{"compound": "Pb6ZrO8", "space_group": "P21/c", "method": "r²SCAN", "crystallographic density Dx [g/cm3]": 8.20, "energy above the convex hull of competing phases [meV/atom]": 31, "E_coh [eV/atom]": 4.74}
{"compound": "Cu2InGaO4", "space_group": "R-3m", "system": "superlattice with a 1 + 1 repeat", "method": "HSE06", "crystallographic density Dx [g/cm3]": 6.315, "mean nearest-neighbour distance [Å]": 1.908, "length of lattice vector a [Å]": 3.143, "unit cell dimension c [Å]": 34.63, "average distance d_avg from In to the 6 nearest atoms [Å]": 2.139, "average distance d_avg from Ga to the 6 nearest atoms [Å]": 2.046}
{"compound": "Co2Fe2VO6(PO4)", "space_group": "C2", "method": "r2SCAN+U", "crystallographic density Dx [g/cm3]": 4.24, "energy above the convex hull of competing phases [meV/atom]": 32}
{"compound": "ZnSnAsP", "space_group": "I212121", "method": "r²SCAN", "crystallographic density Dx [g/cm3]": 5.04, "energy above the convex hull of competing phases [meV/atom]": 5, "E_coh [eV/atom]": 3.00}
{"compound": "Y2Si5", "space_group": "P-62m", "method": "r²SCAN", "crystallographic density Dx [g/cm3]": 3.87, "energy above the convex hull of competing phases [meV/atom]": 140, "E_coh [eV/atom]": 4.92, "density of states at the Fermi energy [per eV per atom]": 0.24}
{"compound": "ZnSnTcN3", "space_group": "C222", "method": "r²SCAN", "crystallographic density Dx [g/cm3]": 6.75, "energy above the convex hull of competing phases [meV/atom]": 281, "E_coh [eV/atom]": 4.04, "density of states at the Fermi energy [per eV per atom]": 0.27}
{"compound": "CdGeN2", "space_group": "I-42d", "method": "r²SCAN", "crystallographic density Dx [g/cm3]": 6.78, "energy above the convex hull of competing phases [meV/atom]": 10, "E_coh [eV/atom]": 3.73}
{"compound": "PdAu3H", "space_group": "P4/nmm", "method": "r²SCAN", "crystallographic density Dx [g/cm3]": 16.26, "density of states at the Fermi energy [per eV per atom]": 0.249}
{"compound": "Bi3TeS3", "space_group": "Cm", "method": "r2SCAN+D3(BJ)", "crystallographic density Dx [g/cm3]": 7.251, "mean nearest-neighbour distance [Å]": 2.857, "average distance d_avg from Te to the 3 nearest atoms [Å]": 3.003, "average distance d_avg from S to the 3 nearest atoms [Å]": 2.835}
{"compound": "amorphous Al41Hf35Ba24 oxide", "method": "r2SCAN+rVV10", "remark": "a learned potential made the glass", "dens. [g/cm3]": 5.874, "elastic modulus (E) [GPa]": 86.066, "avg. CN of cations": 5.585, "bond length averaged over all bonds [Å]": 2.223, "formation energy [eV/atom]": -3.430}
{"compound": "SiTe2Se glass", "method": "r2SCAN+rVV10", "remark": "a learned potential made the glass", "mass density ρm [g/cm3]": 4.36}
{"compound": "amorphous W64B36", "method": "r²SCAN", "remark": "a learned potential made the glass", "dens. [g/cm3]": 16.039, "average coordination number Z": 11.487, "bond length averaged over all bonds [Å]": 2.615, "formation energy [eV/atom]": 0.059}
{"compound": "Sc16IrGa6Al9", "space_group": "Fm-3m", "method": "r²SCAN", "crystallographic density Dx [g/cm3]": 4.35, "E_coh [eV/atom]": 4.34, "density of states at the Fermi energy [per eV per atom]": 0.347}
{"compound": "LiNiVO4", "space_group": "P4122", "method": "r2SCAN+U", "crystallographic density Dx [g/cm3]": 4.36, "energy above the convex hull of competing phases [meV/atom]": -7, "expt.": "LiNiVO4 (spinel, Fd-3m): density 4.328 g/cm³ (X-ray density)"}
{"compound": "12R-PbI2", "space_group": "R-3m", "method": "r2SCAN+rVV10", "crystallographic density Dx [g/cm3]": 5.98, "energy above the convex hull of competing phases [meV/atom]": -731, "E_coh [eV/atom]": 2.71, "expt.": "PbI2 (P-3m1): cohesive energy 2.02 eV per atom (heats of formation); PbI2 (hexagonal, P-3m1): density 6.18 g/cm³"}
{"compound": "IrSbTe", "space_group": "P213", "method": "r²SCAN", "crystallographic density Dx [g/cm3]": 10.94, "energy above the convex hull of competing phases [meV/atom]": -89, "E_coh [eV/atom]": 4.46, "expt.": "density 11.2 g/cm³ (pyrite type, 298 K, ordered, X-ray density)"}
{"compound": "ZrCo4In", "space_group": "F-43m", "method": "r²SCAN", "crystallographic density Dx [g/cm3]": 8.75}
{"compound": "magnesium-zinc-gold glass (70 at.% Mg, 27 at.% Zn and 3 at.% Au)", "method": "r²SCAN", "remark": "a learned potential made the glass", "mass density ρm [g/cm3]": 3.38}
{"compound": "gallium-silicon-antimony-selenium glass (12 at.% Ga, 13 at.% Si, 7 at.% Sb and 68 at.% Se)", "method": "a learned potential", "dens. [g/cm3]": 4.081, "atomic number density ρ0 [atoms/nm³]": 33.104}
{"compound": "Mg3(BO3)2", "space_group": "Pnnm", "method": "r²SCAN", "crystallographic density Dx [g/cm3]": 3.10, "energy above the convex hull of competing phases [meV/atom]": -11, "E_coh [eV/atom]": 6.03, "expt.": "density 3.1 g/cm³ (kotoite)"}
{"compound": "α-PbO2", "space_group": "Pbcn", "system": "spin polarisation off", "method": "r²SCAN", "crystallographic density Dx [g/cm3]": 9.63, "E_coh [eV/atom]": 3.76, "density of states at the Fermi energy [per eV per atom]": 0.025, "expt.": "PbO2 (P42/mnm): cohesive energy 970.7 kJ/mol, or 3.354 eV per atom (298 K); PbO2 (α (columbite type), Pbcn): density 9.75 g/cm³"}
{"compound": "HfMoC2", "space_group": "P63/mmc", "method": "r²SCAN", "crystallographic density Dx [g/cm3]": 11.08, "energy above the convex hull of competing phases [meV/atom]": -6, "E_coh [eV/atom]": 7.44, "density of states at the Fermi energy [per eV per atom]": 0.03}
{"compound": "Hf2TiN3", "space_group": "I4/mmm", "method": "r²SCAN", "crystallographic density Dx [g/cm3]": 11.21, "energy above the convex hull of competing phases [meV/atom]": 31, "E_coh [eV/atom]": 7.19, "density of states at the Fermi energy [per eV per atom]": 0.34}
{"compound": "BaBi2Nb2O9", "space_group": "I4/mmm", "method": "r²SCAN", "crystallographic density Dx [g/cm3]": 7.67, "energy above the convex hull of competing phases [meV/atom]": 21, "E_coh [eV/atom]": 5.67}
{"compound": "Ta2IrAl3", "space_group": "Pm", "method": "r²SCAN", "crystallographic density Dx [g/cm3]": 11.52, "energy above the convex hull of competing phases [meV/atom]": -65, "E_coh [eV/atom]": 6.29, "density of states at the Fermi energy [per eV per atom]": 0.49}
{"compound": "HfVC", "space_group": "Pmn21", "method": "r²SCAN", "crystallographic density Dx [g/cm3]": 9.940, "mean nearest-neighbour distance [Å]": 2.103, "length of lattice vector a [Å]": 3.116, "cell parameter along the b axis [Å]": 5.191, "unit cell dimension c [Å]": 4.988, "average V-site bond length (3 nearest neighbors) [Å]": 2.034}
{"compound": "Co8FeS8", "space_group": "Fm-3m", "method": "r²SCAN", "crystallographic density Dx [g/cm3]": 5.72}
{"compound": "LaRhPdSb2", "space_group": "P4/nmm", "method": "r²SCAN", "crystallographic density Dx [g/cm3]": 8.82, "hydrostatic bulk modulus [GPa]": 112, "longitudinal speed of sound [km s⁻¹]": 4.20}
{"compound": "HgGePAs", "space_group": "I212121", "method": "r²SCAN", "crystallographic density Dx [g/cm3]": 6.600, "mean nearest-neighbour distance [Å]": 2.430, "length of lattice vector a [Å]": 5.811, "cell parameter along the b axis [Å]": 5.874, "unit cell dimension c [Å]": 11.18, "average Hg-site bond length (4 nearest neighbors) [Å]": 2.598}
{"compound": "LaPdSn", "space_group": "P-62m", "method": "r²SCAN", "crystallographic density Dx [g/cm3]": 8.38, "energy above the convex hull of competing phases [meV/atom]": -45, "E_coh [eV/atom]": 4.75, "density of states at the Fermi energy [per eV per atom]": 0.24}
{"compound": "TaCo2Ni", "space_group": "R-3m", "method": "r²SCAN", "crystallographic density Dx [g/cm3]": 12.5}
{"compound": "BaYCuO3", "space_group": "P21/c", "method": "r²SCAN", "crystallographic density Dx [g/cm3]": 5.21, "energy above the convex hull of competing phases [meV/atom]": 75, "E_coh [eV/atom]": 5.73}